Formula; Symmetry; Functional; Result
tetragonal CuBiLaBaO5; P4mm; r2SCAN+U; "EFG Vzz (Ba) 15.5 ×10²¹ V/m²; Ba-site field-gradient asymmetry parameter 0.00; Ba quadrupolar coupling magnitude 88.5 MHz; max. NQR freq. (Ba) 44.2 MHz; EFG Vzz (La) -8.24 ×10²¹ V/m²; La-site field-gradient asymmetry parameter 0.00"
rhombohedral RhLa2Se; R-3m; r2SCAN+rVV10; "EFG Vzz (La) -3.76 ×10²¹ V/m²; La-site field-gradient asymmetry parameter 0.00; La quadrupolar coupling magnitude 18.7 MHz; max. NQR freq. (La) 4.02 MHz; EFG Vzz (Rh) -4.07 ×10²¹ V/m²; Rh-site field-gradient asymmetry parameter 0.00"